DFT results

Calculations on Si_B in MgB7 [Imma, orthorhombic] (8h site at (0, 0.14, 0.38), under the most favorable growth conditions for the defect) with r²SCAN with HSE06 band edges (remark: further charges may be stable) yield a formation energy with Fermi level at valence band top (charge +1) of 0.56 eV and a formation energy with Fermi level at valence band top (charge 0) of 2.71 eV.